1. Hf2ZrSTeSe4 [Cm, no. 8]: r2SCAN+D3(BJ) cell volume V (Z = 2) 466.8 Å³
2. CaZnGa3 [I-4m2]: r²SCAN cell volume V (10 atoms) 190.6 Å³, volume per atom 19.06 Å³
3. RhCo6Pd [P-6m2, no. 187]: PBEsol cell volume V (8 atoms) 91.59 Å³
4. Ba3SrFe2Se9 [P3m1]: PBEsol (remark: not the ground state) cell volume V (Z = 1) 417.4 Å³
5. ZrSn2Se6 [P-3m1, no. 164]: rev-vdW-DF2 cell volume V 233.7 Å³, number of formula units Z 1, volume per atom 25.97 Å³
6. rock-salt scandium antimonide: PBE cell volume V 204.4 Å³, number of formula units Z 4
7. Hg3ZnTe4 [Pc, no. 7]: PBEsol cell volume V 525.2 Å³, number of formula units Z 2, volume per atom 32.83 Å³
8. Ni5PdPt4 [P4/mmm]: r²SCAN cell volume V 130.7 Å³, number of formula units Z 1, volume per atom 13.07 Å³